Computed values

Within PBEsol, Ti4O (Pm-3m) is found to have a volume of 14 Å³/atom.
Within MEAM (force field), tetragonal Mn2CoNi9 (P4/mmm) is found to have a volume of 11 Å³/atom.
Within r2SCAN+rVV10, monoclinic Rb3Tm2SbTe6 (C2/m) is found to have a volume of 36 Å³/atom.
Within r2SCAN, a disordered solid solution of MoxNb1−xSi2 (x = 0.238) (P6222) is found to have a volume of 14 Å³/atom.
cubic CaAgRhH6 (F-43m) (-0.75% uniaxial deformation along [001]) was studied in PBEsol, where its volume equals 9 Å³/atom.
monoclinic PbCdSn2Se4 (P2/m) (-0.75% uniaxial deformation along [100]) was studied in HSE06, where its volume equals 27 Å³/atom.
Within r2SCAN, Pd3Au2Sb2 (C2/m) is found to have a volume of 18 Å³/atom.
Within r2SCAN, cubic Cu6ScO8I (Fm-3m) is found to have a volume of 12 Å³/atom.
rhombohedral KNa2YBr6 (R3) was studied in r2SCAN+rVV10, where its volume equals 32 Å³/atom.
trigonal manganese silicon telluride (P-31c) (at p = 1.5 GPa) was studied in PBEsol (remark: not the ground state), where its volume equals 24 Å³/atom.
rhombohedral CdMg3S3Se (R3m) was studied in SOGGA, where its volume equals 24 Å³/atom.
orthorhombic SrNi (Cmcm) was studied in r2SCAN, where its volume equals 26 Å³/atom.
monoclinic Hf2ZrTi3N6 (C2/m) was studied in r2SCAN+rVV10, where its volume equals 11 Å³/atom.
Within r2SCAN, orthorhombic CrCo2Pt3 (Cmmm) is found to have a volume of 14 Å³/atom.
Within r2SCAN, K2UTe3O12 (R-3m) is found to have a volume of 16 Å³/atom.
Y2Ni2Ga (C2/c) was studied in r2SCAN, where its volume equals 18 Å³/atom.
trigonal Zr3TiSb2P2 (P3m1) was studied in r2SCAN, where its volume equals 20 Å³/atom.
Within HSE06, tetragonal SrNi2P2 (I4/mmm) (-1.2% biaxial strain parallel to (110)) is found to have a volume of 16 Å³/atom.
V2Pt3 (Immm) (at 6 GPa) was studied in PBEsol, where its volume equals 14 Å³/atom.
Y2Ni2In (P4/mbm) was studied in r2SCAN, where its volume equals 20 Å³/atom.
A disordered solid solution of ZnxSn1−xS (x = 0.622) (F-43m) was studied in r2SCAN (remark: The cell didn't keep the structure that is given, since its atoms moved up to 2.1 Å from their sites, the atoms of one kind of site moved 0.29 Å together and it was strained by 4%, so its values are those of a distorted form), where its volume equals 23 Å³/atom.
monoclinic BeTaBO5 (P21/c) was studied in r2SCAN, where its volume equals 9 Å³/atom.
Within r2SCAN+U, tetragonal copper cobaltite (I41/amd) is found to have a volume of 9 Å³/atom.
Within r2SCAN+rVV10, AgBi2Te4 (C2/m) is found to have a volume of 32 Å³/atom.